r²SCAN + spin-orbit coupling predicts that Ca3SeTe2 [Immm] has an intrinsic electrical conductivity divided by the relaxation time at 900 K of 0.00014 ×10¹⁸ per Ω m s. r²SCAN gives a neutral vacancy on the gallium sublattice in BaCa2Ga2Zn2 [R-3m] (simulation box of 28 atoms) (remark: doubtful: the average over energy may be far from the value at the Fermi level itself, and can even change the other way) a density of states within about 0.4 eV of the Fermi energy of 0.447 states/eV per atom. r²SCAN+rVV10 gives Rb2KSbSe4 [I-42m] an electron effective mass for density of states calculations of 0.74 mₑ, an effective density of states in the conduction band at 300 K of 1.6e+19 per cm³, an energy difference between the first and second conduction bands of 1.99 eV, a hole effective mass of 1.8 mₑ, a mdh* of 2.7 mₑ and a 300 K effective density of valence-band states NV of 1.1e+20 per cm³. r²SCAN gives GdPtGe2 [Immm] a partial DOS of Gd 5d states at EF per eV and Gd atom of 0.37, a partial DOS of Gd 4f states at EF per eV and Gd atom of 0.047, a partial DOS of Pt 5d states at EF per eV and Pt atom of 0.14, a partial DOS of Ge 4s states at EF per eV and Ge atom of 0.027 and a partial DOS of Ge 4p states at EF per eV and Ge atom of 0.19. r²SCAN gives Ba9O24Sc2Si6 [R-3] a single-crystal elastic constant C15 of -5.7 GPa. r²SCAN+rVV10 gives the hexagonal Mg(10-11)/hexagonal Pt2Ge(11-21) interface a work of separation (WoS) of 2.90 J m⁻², a minimum interfacial distance of 2.60 angstrom and a ΔΦ (film relative to the substrate) of -1.37 eV. r²SCAN+rVV10 gives P63/mmc Nb2AlC(0001) on Pnma YCuS2(100) a minimum interfacial distance of 2.49 angstrom and an interface dipole of 0.612 eV. r²SCAN+rVV10 gives the cubic LaRu2(111)/hexagonal MoS2(0001) interface (remark: this method failed a lab check: work of separation) a work of separation (WoS) of 1.33 J m⁻².